DFT results

## h-GaTe, atomically thin sheet, 2-layer
PBE+D3(BJ) results
cleavage energy: 0.3 J/m2

## monoclinic SnZrS$_{2}$Se$_{2}$ (Pm, No. 6), atomically thin sheet, 1 monolayer
MACE-MPA-0+D3(BJ) (machine-learned potential) results
cleavage energy: 0.4 J/m2

## monoclinic ordered Bi$_{2}$S$_{0.5}$Se$_{2.5}$ (C2/m, No. 12), atomically thin sheet, 2-layer
DFT (LDA) results
cleavage energy: 0.3 J/m2

## 1T-HfSe2 (P-3m1), sheet, 2 layers
PET-MAD-S 1.6+D3(BJ) (machine-learned potential) results
cleavage energy: 0.3 J/m2

## monoclinic InSe (C2/m), sheet, 1 layer
rev-vdW-DF2 results
cleavage energy: 0.4 J/m2

## O1-CoO$_{2}$ (P$\bar{3}$m1, No. 164), atomically thin sheet, 4-layer
rev-vdW-DF2 results
cleavage energy: 0.4 J/m2

## CdCl2-type NiCl$_{2}$, atomically thin sheet, 2-layer
DFT (LDA) results
cleavage energy: 0.2 J/m2

## MgCuClBr3 (Cm), atomically thin sheet, 2 layers
PBE+D3(BJ) results
cleavage energy: 0.2 J/m2

## 3R-MoS$_{2}$, atomically thin sheet, 5-layer
PBE+D3(BJ) results
cleavage energy: 0.6 J/m2

## ε-GaSe, atomically thin sheet, 2-layer
PET-OMat-S+D3(BJ) (machine-learned potential) results
cleavage energy: 0.3 J/m2

## MoSTe (Cm), sheet, 1 layer
MACE-MPA-0+D3(BJ) (machine-learned potential) results
cleavage energy: 0.5 J/m2

## BiSbTe3 (C2/m), sheet, 1 layer
PBE+D3(BJ) results
cleavage energy: 0.5 J/m2

## I-WCu$_{2}$S$_{4}$ (I$\bar{4}$2m, No. 121), atomically thin sheet, 4-layer
PET-OMAD-S+D3(BJ) (machine-learned potential) results
cleavage energy: 0.6 J/m2

## WTe2 (Pmn21), sheet, 2 layers
PBE+D3(BJ) results
cleavage energy: 0.6 J/m2

## Cu2STe (P4mm), sheet, 4 layers
PBE+D3(BJ) results
cleavage energy: 0.9 J/m2

## monoclinic chromium chloride CrCl$_{3}$ (C2/m, No. 12), atomically thin sheet, 2-layer
rSCAN results
remark: doubtful: it includes the strain energy of another functional's geometry
cleavage energy: 0.0 J/m2

## bulk Janus 3R-MoSSe, atomically thin sheet, 3-layer
r²SCAN+rVV10 results
cleavage energy: 0.4 J/m2

## Bi2Te3 (R-3m), sheet, 2 layers
PBE+D3(BJ) results
cleavage energy: 0.5 J/m2

## C (Fmmm), sheet, 2 layers
DFT-PBE results
remark: doubtful: it includes the strain energy of another functional's geometry
cleavage energy: -0.1 J/m2

## monoclinic WNbS$_{2}$Se$_{2}$ (Cm, No. 8), atomically thin sheet, 3-layer
r²SCAN+D3(BJ) results
cleavage energy: 0.6 J/m2

## monoclinic aluminum bromide AlBr$_{3}$ (C2/m, No. 12), atomically thin sheet, 1 monolayer
PBE+D3(BJ) results
cleavage energy: 0.2 J/m2

## 4H-SnS2 (P63mc), sheet, 2 layers
PBEsol+D3(BJ) results
cleavage energy: 0.6 J/m2

## WMoO6 (Pm), sheet, 1 layer
rVV10 results
cleavage energy: 0.4 J/m2

## AlSe (C2/m), sheet, 1 layer
DFT (LDA) results
cleavage energy: 0.2 J/m2

## trigonal SnSSe (P3m1, No. 156), atomically thin sheet, 2-layer
PBE+D3(BJ) results
cleavage energy: 0.3 J/m2

## monoclinic ordered MgCl$_{0.5}$Br$_{1.5}$ (P2/m, No. 10), atomically thin sheet, 1 monolayer
PBE+D3(BJ) results
cleavage energy: 0.2 J/m2

## monoclinic indium gallium selenide In$_{5}$GaSe$_{6}$ (Cm, No. 8), atomically thin sheet, 1 monolayer
PET-OMAD-S+D3(BJ) (machine-learned potential) results
cleavage energy: 0.5 J/m2

## 14H-CdI$_{2}$ (P3m1, No. 156), atomically thin sheet, 1 monolayer
PBE+D3(BJ) results
cleavage energy: 0.2 J/m2

## CrSbS3 (P3m1), sheet, 3 layers
rev-vdW-DF2 results
cleavage energy: 0.3 J/m2

## tetragonal cadmium chloride CdCl$_{2}$ (P$\bar{4}$m2, No. 115), atomically thin sheet, 5-layer
r²SCAN+rVV10 results
remark: doubtful: the cell may not be fully relaxed
cleavage energy: 0.2 J/m2

## rhombohedral BiSbSe$_{2}$Te (R3m, No. 160), atomically thin sheet, 1 monolayer
PBE+D3(BJ) results
cleavage energy: 0.4 J/m2

## rhombohedral gallium sulfide GaS (R$\bar{3}$m, No. 166), atomically thin sheet, 3-layer
PBE+D3(BJ) results
cleavage energy: 0.3 J/m2